Calculated properties

orthorhombic In₆Mg₆La (Immm, No. 71) by r²SCAN -> resistivity times mean free path along worst axis 25.0 ×10⁻¹⁶ Ω m²
hexagonal BiAl₅Ca₅ (P6̄m2, No. 187) by r²SCAN -> resistivity times mean free path along worst axis 257 ×10⁻¹⁶ Ω m²
orthorhombic AgMg₅Ba₆ (Cmmm, No. 65) by r²SCAN -> resistivity times mean free path along worst axis 24.1 ×10⁻¹⁶ Ω m²
PdCuGe (C2/m) by r²SCAN -> resistivity times mean free path along worst axis 19.5 ×10⁻¹⁶ Ω m²
tetragonal Au₂RhZr (I4̄m2, No. 119) by r²SCAN -> resistivity times mean free path along worst axis 19.0 ×10⁻¹⁶ Ω m²
orthorhombic PtRhLa₂Ge₄ (Amm2, No. 38) by r²SCAN -> resistivity times mean free path along worst axis 41.9 ×10⁻¹⁶ Ω m²
monoclinic GaPtBa₂N (P2₁/m, No. 11) by r²SCAN+rVV10 -> resistivity times mean free path along worst axis 204 ×10⁻¹⁶ Ω m²
hexagonal Zn₃AuPdNiZr₃ (P6̄, No. 174) by r²SCAN -> resistivity times mean free path along worst axis 32.6 ×10⁻¹⁶ Ω m²